Simulation summary

| compound | symmetry | case | functional | remark | result |
|---|---|---|---|---|---|
| Bi3InSr3 | Pnma | - | r²SCAN+rVV10 | - | NN In–Bi separation 2.97 Å; NN Sr–Bi separation 3.35 Å |
| IrMn3 | Pm-3m | - | DFT-PBEsol | - | net magnetization 0.20 μ_B/atom |
| hexagonal Ta4AlC3(0001) deposited on tetragonal AlGaAs2(112) [zincblende (110)] | - | - | r²SCAN+rVV10 | this method failed a lab check: work of separation | ideal work of separation (W_sep) 2.62 J m-2 |
| (Al0.875Sc0.125)2O3 | R-3c | randomly mixed alloy | DFT-r2SCAN | - | alloy mixing energy E_mix 40.2 meV per atom; regular-solution interaction parameter 0.919 eV per shared site; D_calc 3.98 g/cm3; unit-cell volume increase over the Vegard value 0.3 % |
| InTa2S6 | P-3m1 | - | DFT-r2SCAN | - | number of electrons in occupied 5s states per In atom 1.1; occupied In 5s band centre relative to EF -6.17 eV; number of electrons in occupied 5p states per In atom 1.5; number of electrons in occupied 5d states per Ta atom 3.5; number of electrons in occupied 3p states per S atom 4.5; occupied S 3p band centre relative to EF -3.51 eV |
| CNY4 | Imma | - | DFT-r2SCAN | - | G-modulus 45.9 GPa; E-modulus 115 GPa; Poisson's ratio 0.26; D_calc 4.83 g/cm3; bulk modulus B 79.0 GPa; A^U 0.68 |
| a-C65B26N9 (2.812 g/cc) | - | - | r²SCAN+rVV10 | a learned potential made the glass | specific heat capacity in the harmonic approximation at 500 K 1.33 J/g·K; specific heat capacity in the harmonic approximation at 600 K 1.50 J/g·K |
| Li2O2Pd | Immm | Pd-on-Li antisite defect (Pd_Li) | r²SCAN with HSE06 band edges | - | N_unpaired (q = +1) 0.00; N_unpaired (q = 0) 1; N_unpaired (q = -1) 0.00 |
| AlCaYZn | P4mm | - | DFT-r2SCAN | - | atomic volume 24.0 Å³ per atom |
| Bi2EuIO4 | P4/mmm | T = 600 K | DFT-r2SCAN | - | median mean free path of heat carriers 7.4 nm; median phonon group velocity (heat-carrying modes) 2.0 km s⁻¹; median relaxation time of heat-carrying phonons 4.5 ps |
| Ti3Sn | Pm-3m | +0.5% uniaxial strain along [111] | DFT-HSE06 | - | N(E) within ~0.2 eV of EF 0.841 states/eV per atom; energy relative to the unstrained structure 0.358 meV per atom; uniaxial stress (tension positive) 1.215 GPa |
| VMoIrPt | Pmmm | - | DFT-r2SCAN | - | Vzz(V) 2.36 ×10²¹ V/m²; η of the EFG at V 0.41; abs(CQ) for V 2.96 MHz; frequency of the uppermost V NQR line 0.624 MHz; η of the EFG at Mo 0.87 |
| BaRuIrO6 | P312 | - | DFT-r2SCAN | - | pressure shift rate of the highest-frequency vibrational mode 4.7 cm-1/GPa; γi of the highest-frequency mode 0.61; minimum mode Grüneisen parameter for frequencies at or above 50 cm-1 -0.17; K 85 GPa |
| AgAs3Rb2Se6 | P21/c | Sn at the As position (Sn_As), Wyckoff position 4e at (0.34, 0.54, 0.37) | DFT-HSE06 | - | (+/0) level relative to the valence band maximum 0.33 eV; (+/0) level's depth below the conduction band minimum 1.81 eV; (0/−) level relative to the valence band maximum 0.76 eV; (0/−) level's depth below the conduction band minimum 1.38 eV |
| CaN8Ti7(100) | Fm-3m | - | DFT-r2SCAN | - | γ_surf 1.15 J m-2 |
| CoFe5Ta6 | Immm | - | DFT-r2SCAN | - | density of states at the Fermi level 0.62 per eV per atom |